trigonal BaMg5As4 (P-3m1), Se substitutional on As, Wyckoff position 2d (1/3, 2/3, 0.85), most favorable growth conditions for the defect; r2SCAN with HSE06 band edges; defect formation energy at the valence band maximum (q = +1) -0.83 eV; defect formation energy at the valence band maximum (q = 0) 0.54 eV
phenacite-type germanium(IV) nitride, interstitial N, chemical potentials set by the host's decomposition products; r2SCAN with HSE06 band edges (remark: further charges may be stable); defect formation energy at the valence band maximum (q = +2) 2.54 eV; defect formation energy at the valence band maximum (q = +1) 3.27 eV; defect formation energy at the valence band maximum (q = 0) 5.03 eV; defect formation energy at the valence band maximum (q = -1) 7.11 eV; defect formation energy at the valence band maximum (q = -3) 12.89 eV
tetragonal AgCu2PSe4 (I-42m), interstitial Cu, at the allowed chemical potentials that minimize its formation energy; r2SCAN with HSE06 band edges (remark: further charges may be stable); defect formation energy at the valence band maximum (q = +1) 0.65 eV; defect formation energy at the valence band maximum (q = 0) 1.69 eV; defect formation energy at the valence band maximum (q = -1) 2.71 eV
monoclinic SrCuScSe3 (P21/m), Zr substitutional on Sc, at the allowed chemical potentials that minimize its formation energy; r2SCAN with HSE06 band edges; defect formation energy at the valence band maximum (q = +1) -0.41 eV; defect formation energy at the valence band maximum (q = 0) 0.69 eV; defect formation energy at the valence band maximum (q = -1) 2.58 eV
KTP-type KSnO(PO4), Ba substitutional on K, 4a site at x = 0.13, y = 0.78, z = 0.26, growth conditions giving the lowest defect formation energy; r2SCAN with HSE06 band edges (remark: further charges may be stable); defect formation energy at the valence band maximum (q = +1) -2.79 eV; defect formation energy at the valence band maximum (q = -1) 6.65 eV
cubic Cs2NaErCl6 (Fm-3m), Cs on the Na site, at the allowed chemical potentials that minimize its formation energy; r2SCAN+rVV10 with HSE06 band edges (remark: further charges may be stable); defect formation energy at the valence band maximum (q = +2) 0.13 eV; defect formation energy at the valence band maximum (q = +1) -0.24 eV; defect formation energy at the valence band maximum (q = 0) 1.54 eV
tetragonal Cd2TeSe (I-42d), Se on the Te site, at the allowed chemical potentials that minimize its formation energy; r2SCAN+rVV10 with HSE06 band edges; defect formation energy at the valence band maximum (q = 0) 0.02 eV
monoclinic InSbSe (Pm), S substitutional on Se, 1a site at x = 0.6, y = 0, z = 0.86, growth conditions giving the lowest defect formation energy; r2SCAN+rVV10 with HSE06 band edges; defect formation energy at the valence band maximum (q = 0) 0.06 eV
Sn2O(CN2) (Pccn), Sn on N's site, in equilibrium with the phases into which the crystal would decompose; r2SCAN with HSE06 band edges; defect formation energy at the valence band maximum (q = +3) 1.52 eV; defect formation energy at the valence band maximum (q = +2) 2.33 eV; defect formation energy at the valence band maximum (q = +1) 2.69 eV; defect formation energy at the valence band maximum (q = 0) 3.79 eV; defect formation energy at the valence band maximum (q = -1) 4.89 eV
rhombohedral YBiO3 (R3c), vacancy on the Y sublattice, at the allowed chemical potentials that minimize its formation energy; r2SCAN with HSE06 band edges; defect formation energy at the valence band maximum (q = -3) 7.61 eV
K-phase YSiO2N (C2/c), vacancy on the O sublattice, Wyckoff site 8f, x = 0.14, y = 0.15, z = 0.2, optimal growth conditions for forming this defect; r2SCAN with HSE06 band edges (remark: further charges may be stable; By its imaginary polar vibration the perfect crystal would distort at 0 K, and these numbers are for the undistorted form); defect formation energy at the valence band maximum (q = +2) -4.27 eV; defect formation energy at the valence band maximum (q = +1) -1.76 eV; defect formation energy at the valence band maximum (q = 0) 1.06 eV
InN (F-43m), Zr on In's site, in equilibrium with the phases into which the crystal would decompose; r2SCAN with HSE06 band edges (remark: further charges may be stable; Its formation energy is below zero at every Fermi level, so either the crystal takes up this defect in bulk, or a competing phase that would limit it isn't listed); defect formation energy at the valence band maximum (q = +1) -1.12 eV; defect formation energy at the valence band maximum (q = 0) -0.66 eV
trigonal CdZnSe2 (P3m1), F substitutional on Se, 1b site (1/3, 2/3, 0.85), under the growth conditions most favorable for the defect; r2SCAN+rVV10 with HSE06 band edges; defect formation energy at the valence band maximum (q = +1) -0.24 eV; defect formation energy at the valence band maximum (q = 0) 1.16 eV; defect formation energy at the valence band maximum (q = -1) 2.23 eV
monoclinic Pt2SnS6 (C2/m), H in an interstitial position, at the allowed chemical potentials that minimize its formation energy; r2SCAN+rVV10 with HSE06 band edges; defect formation energy at the valence band maximum (q = +1) 0.19 eV; defect formation energy at the valence band maximum (q = 0) 1.43 eV; defect formation energy at the valence band maximum (q = -1) 2.77 eV
monoclinic SbS2 (C2/m), vacancy on the Sb sublattice, 4i site, fractional coordinates 0.12, 0, 0.41, growth regime where this defect forms most readily; r2SCAN+rVV10 with HSE06 band edges; defect formation energy at the valence band maximum (q = +1) 0.81 eV; defect formation energy at the valence band maximum (q = -1) 2.02 eV
orthorhombic Ba3AlF9 (Pnma), S substitutional on F, 4c site (0.36, 0.25, 0.65), most favorable growth conditions for this defect; r2SCAN with HSE06 band edges (remark: further charges may be stable); defect formation energy at the valence band maximum (q = +3) -6.96 eV; defect formation energy at the valence band maximum (q = +2) -3.90 eV; defect formation energy at the valence band maximum (q = 0) 1.86 eV; defect formation energy at the valence band maximum (q = -1) 6.03 eV
MgHg2CdTe4 (I-42m), Cd on Hg's site, in the growth that favours it most; r2SCAN+rVV10 with HSE06 band edges; defect formation energy at the valence band maximum (q = +2) 0.72 eV; defect formation energy at the valence band maximum (q = 0) -0.02 eV
orthorhombic C6H4Ag2N8 (Pna21), vacancy on the Ag sublattice, 4a site (0.15, 0.79, 0.39), in equilibrium with the host's decomposition products; r2SCAN+rVV10 with HSE06 band edges (remark: further charges may be stable); defect formation energy at the valence band maximum (q = 0) 0.46 eV; defect formation energy at the valence band maximum (q = -1) 1.84 eV
chalcopyrite silver aluminium sulfide (I-42d), interstitial Al, at the allowed chemical potentials that minimize its formation energy; r2SCAN with HSE06 band edges; defect formation energy at the valence band maximum (q = +2) 0.74 eV; defect formation energy at the valence band maximum (q = +1) 2.29 eV; defect formation energy at the valence band maximum (q = 0) 4.80 eV; defect formation energy at the valence band maximum (q = -1) 7.35 eV; defect formation energy at the valence band maximum (q = -2) 11.23 eV
BiSb3Te6 (P21/m), Te vacancy, site 2e at 0.57 0.25 0.89, in the growth that favours it most; r2SCAN+rVV10 with HSE06 band edges (remark: further charges may be stable); defect formation energy at the valence band maximum (q = +2) 0.84 eV; defect formation energy at the valence band maximum (q = +1) 1.20 eV; defect formation energy at the valence band maximum (q = 0) 1.47 eV
roterbärite (BiCuPdSe3), vacancy on the Se sublattice, 4a site at x = 0.23, y = 0.13, z = 0.91, growth conditions giving the lowest defect formation energy; r2SCAN with HSE06 band edges (remark: further charges may be stable); defect formation energy at the valence band maximum (q = +2) 1.58 eV; defect formation energy at the valence band maximum (q = +1) 1.27 eV; defect formation energy at the valence band maximum (q = 0) 1.57 eV
orthorhombic Cs4Mg3H10 (Cmce), Sc substitutional on Mg, at (0, 0.12, 0.84), Wyckoff 8f, μ_i from equilibrium with the crystal's decomposition phases; r2SCAN with HSE06 band edges (remark: further charges may be stable); defect formation energy at the valence band maximum (q = +1) -1.76 eV; defect formation energy at the valence band maximum (q = 0) 1.17 eV; defect formation energy at the valence band maximum (q = -1) 5.37 eV; defect formation energy at the valence band maximum (q = -2) 10.26 eV
germanium (Ge), Li in an interstitial position, at the allowed chemical potentials that minimize its formation energy; r2SCAN with HSE06 band edges; defect formation energy at the valence band maximum (q = +1) 0.29 eV; defect formation energy at the valence band maximum (q = 0) 1.06 eV
tetragonal Ta2FePtSn2 (I-42d), Ge substitutional on Sn, at the allowed chemical potentials that minimize its formation energy; r2SCAN with HSE06 band edges; defect formation energy at the valence band maximum (q = 0) 0.64 eV